Task: estimate the r2SCAN+rVV10 result for amorphous Ti₀.₃₇Zr₀.₃₇Hf₀.₂₆O₂ (remark: a learned potential made the glass).
Answer: volumetric mass density 6.041 g cm⁻³, tensile modulus 140.117 GPa, mean cation coordination number 6.187, average nearest-neighbor bond length 2.060 Å and ΔE<sub>form</sub> -3.553 eV/atom

Task: estimate the DFT (r2SCAN) result for Nb<sub>12</sub>RhSn<sub>3</sub> (space group #47).
Answer: PDOS(E<sub>F</sub>) of niobium 4d orbitals per eV per atom of Nb 0.95, PDOS(E<sub>F</sub>) of rhodium 4d orbitals per eV per atom of Rh 0.47, PDOS(E<sub>F</sub>) of tin 5s orbitals per eV per atom of Sn 0.020 and PDOS(E<sub>F</sub>) of tin 5p orbitals per eV per atom of Sn 0.18

Task: estimate the DFT (r2SCAN) result for Sr<sub>2</sub>AgAu<sub>6</sub>Zn (space group #12).
Answer: volume-normalized absorption cross section of a small nanosphere in water (400–700 nm) 27 μm²/μm³ and volume-normalized absorption cross section of a small nanosphere in water (700–1350 nm) 6.2 μm²/μm³

Q: What does hybrid DFT (HSE06) give for electrons in SmRh3C (space group Pm-3m)?
A: The Seebeck coefficient S at T = 300 K and doping concentration 1e+18 cm⁻³ is -6 μV K⁻¹, the Seebeck coefficient S at T = 300 K and doping concentration 1e+19 cm⁻³ is -6 μV K⁻¹, the Seebeck coefficient S at T = 300 K and doping concentration 1e+20 cm⁻³ is -6 μV K⁻¹ and the Seebeck coefficient S at T = 300 K and doping concentration 1e+21 cm⁻³ is -7 μV K⁻¹.

Q: What does DFT (r2SCAN) give for Ba2TaMoN5 (space group Cmc21)?
A: The distance to the convex hull is 60 meV per atom, the cohesive energy of the solid is 5.64 eV/atom, the ρ<sub>calc</sub> is 6.86 g cm⁻³ and the spin-orbit-corrected formation energy per atom is -1.012 eV/atom.

Q: What does r2SCAN+U give for Cr<sub>3</sub>MoO<sub>6</sub> (space group #146)?
A: The mean atomic volume is 10.3 Å^3/atom.

Task: estimate the hybrid DFT (HSE06) result for Pr4Si3S12 (space group R3c) (remark: 4f levels left out).
Answer: theoretical smallest direct gap 2.99 eV

Task: estimate the r2SCAN+U result for K<sub>5</sub>U<sub>2</sub>Cl<sub>12</sub> (space group #12).
Answer: ħω_p 0.09 eV, rms Fermi velocity ⟨v_F²⟩^(1/2) 0.10 ×10⁵ m/s, product of resistivity and mean free path 625 ×10⁻¹⁶ Ω m², minimum plasma energy ħω_p 0.05 eV, largest principal plasma frequency 0.13 eV and electrical resistivity times electron mean free path (ρ·λ) for transport along the best axis 321 ×10⁻¹⁶ Ω m²

Task: estimate the r2SCAN+U result for CoZrSbO<sub>6</sub> (space group #102).
Answer: absolute value of the spin moment μ<sub>S</sub> at the Co site (SOC included) 3.07 Bohr magnetons

Task: estimate the DFT (r2SCAN) result for ZnGa<sub>2</sub>O<sub>4</sub> spinel(110) (half a plane of O termination above half a plane of Ga, half a plane of O and ZnGaO<sub>2</sub>).
Answer: theoretical forbidden gap width at the crystal surface 2.25 eV

Q: What does DFT (r2SCAN) give for SrPdWO<sub>6</sub> (space group #149) (T = 300 K)?
A: The wavenumber below which vibrational modes carry 50% of the heat current is 60 1/cm and the wavenumber below which vibrational modes carry 90% of the heat current is 148 1/cm.

Task: estimate the DFT (r2SCAN) result for the a-La<sub>0.6</sub>Hf<sub>0.4</sub>O<sub>1.7</sub>/Si<sub>3</sub>Ge interface (remark: a learned potential made the glass; this method failed its lab check).
Answer: gate dielectric density 7.207 g cm⁻³ and electronic dielectric constant of the gate insulator 4.134

Q: What does r2SCAN+rVV10 give for tetragonal ZrAl<sub>3</sub>(001) on top of orthorhombic Na<sub>3</sub>AgO<sub>2</sub>(001)?
A: The shortest interfacial contact distance is 1.94 Å and the interface dipole potential is 3.74 eV.

Task: estimate the r2SCAN+rVV10 result for PaIBr2 (space group Imm2).
Answer: formation energy -1.40 eV/atom

Task: estimate the DFT (r2SCAN) result for Y5Pd2In (space group I4/mcm).
Answer: mean Bader atomic volume of yttrium 19.5 Å^3, mean Bader atomic volume of palladium 32.5 Å^3 and mean Bader atomic volume of indium 45.3 Å^3

Q: What does DFT (r2SCAN) give for CaSn(PO<sub>4</sub>)<sub>2</sub> (space group #12) (remark: has imaginary modes)?
A: The minimum phonon frequency (negative if imaginary) is -47 1/cm, the high-frequency edge of the phonon DOS is 1232 1/cm and the highest long-wavelength LO phonon frequency ω<sub>LO</sub> is 1231 1/cm.

Q: What does r2SCAN+rVV10 give for TlErS<sub>2</sub> (space group #166)?
A: The electron band mass is 0.90 m0.

Q: What does DFT (r2SCAN) give for WMo<sub>2</sub>Cr (space group #216) (-1.5% equibiaxial strain in (001))?
A: The lowest q = 0 optical phonon frequency ν<sub>opt</sub> (minus sign if imaginary) is 184.5 1/cm.

Q: What does r2SCAN with HSE06 band edges give for Cl<sub>O</sub> in Zr<sub>3</sub>SiO<sub>8</sub> (space group #121) (8i Wyckoff site with reduced coordinates (0.2, 0.2, 0.42)) (remark: further charges may be stable)?
A: The zero-phonon transition energy for hole capture by the q = 0 defect is 4.87 eV, the reorganization energy for hole capture by the q = 0 defect is 0.75 eV, the ⟨ħω⟩ (h⁺ capture, initial q = 0) is 78 meV, the lower bound on the Huang–Rhys factor S for hole capture in charge state 0 is 9.7, the crossing-point barrier for nonradiative multiphonon hole capture by the center in charge state 0 is 5.62 eV and the PL peak position for radiative hole capture by the 0 charge state is 4.12 eV.

Task: estimate the DFT (r2SCAN) result for Ca5MgPd6 (space group Immm) (remark: metallic, and in good metals electrons carry most of the heat).
Answer: bulk-to-shear modulus ratio 2.89, v<sub>l</sub> 4.04 km/s, transverse wave speed c<sub>T</sub> 1.97 km/s, average acoustic velocity 2.21 km/s, Debye temperature 240 K and minimum lattice thermal conductivity 0.59 W/(m·K)

Q: What does DFT (r2SCAN) give for SbB<sub>3</sub>O<sub>6</sub> (space group #5)?
A: The mean atomic volume is 11.0 Å^3/atom.

Q: What does DFT (r2SCAN) give for delta-Ga (space group R-3m)?
A: The Re(ε) at 633 nm is -51 and the ε″(633 nm) is 29.

Q: What does DFT (r2SCAN) give for AcMoN<sub>3</sub> (space group #15)?
A: The mean atoms-in-molecules (AIM) charge on Ac is 2.18 e, the mean atoms-in-molecules (AIM) charge on Mo is 2.19 e and the mean atoms-in-molecules (AIM) charge on N is -1.46 e.

Q: What does HSE06+SOC give for n-type carriers in GaSbS<sub>3</sub> (space group #62)?
A: The maximum S²σ/τ at 300 K is 3.2 ×10¹⁰ W/(m K² s), the maximum S²σ/τ at 600 K is 9.3 ×10¹⁰ W/(m K² s) and the maximum S²σ/τ at 900 K is 19 ×10¹⁰ W/(m K² s).

Task: estimate the MACE-MPA-0 (machine-learned potential) result for W<sub>2</sub>V<sub>3</sub>MoCr<sub>2</sub> (space group #107).
Answer: aggregate shear-wave velocity V<sub>S</sub> 2.942 km/s and Debye characteristic temperature from elastic data 408.9 K

Task: estimate the DFT (r2SCAN) result for the 99Ru Mössbauer spectrum of VMn2Ru3 (space group P4/mmm).
Answer: mean isomer shift δ with respect to metallic ruthenium -0.06 mm/s

Task: estimate the DFT (r2SCAN) result for TaV<sub>8</sub>W<sub>3</sub> (space group #156).
Answer: DOS at the Fermi level 0.53 per eV per atom

Q: What does hybrid DFT (HSE06) give for double perovskite WCdBa₂O₆?
A: The theoretical band-gap energy is 4.57 eV.

Q: What does r2SCAN+rVV10 with HSE06 band edges give for Fd-3m Pd13Te3(100) on F-43m AlP(100) (remark: this method failed a lab check: a barrier's change between two metals on one substrate)?
A: The Schottky barrier height for electrons is 0.94 eV and the Schottky barrier height for holes is 1.33 eV.

Q: What does r2SCAN+SOC give for mobile holes (h⁺) in CoP<sub>3</sub> (space group #204) (remark: The undoped crystal's own electrons and holes change the coefficient by 10 μV/K or more up to 10¹⁹ per cm³ at 300 K, up to 10¹⁹ at 600 K and up to 10²⁰ at 900 K, and the second set's often at heavier doping and lower temperature too. Those values hang on the overlap, and on giving electrons and holes the same relaxation time. r2SCAN can close a real gap. HSE06 gives these bands a gap of 0.17 eV)?
A: The Seebeck coefficient S at T = 900 K and doping concentration 1e+18 cm⁻³ is 12 μV K⁻¹, the Seebeck coefficient S at T = 900 K and doping concentration 1e+19 cm⁻³ is 18 μV K⁻¹ and the Seebeck coefficient S at T = 900 K and doping concentration 1e+20 cm⁻³ is 56 μV K⁻¹.

Task: estimate the r2SCAN+U result for BaCe<sub>2</sub>O<sub>4</sub> (space group #62).
Answer: electron effective mass along b 0.65 m0, electron m* (∥ c) 0.82 m0 and m<sub>e</sub>*[100] 1.1 m0

Task: estimate the DFT (r2SCAN) result for Pt9CuSn2 (space group P4/mmm).
Answer: ε<sub>2</sub>^inter(0.5 eV) 59, ε<sub>2</sub>^inter(0.75 eV) 38, ε<sub>2</sub>^inter(1 eV) 29, ε<sub>2</sub>^inter(1.25 eV) 30, ε<sub>2</sub>^inter(1.5 eV) 42 and ε<sub>2</sub>^inter(2 eV) 36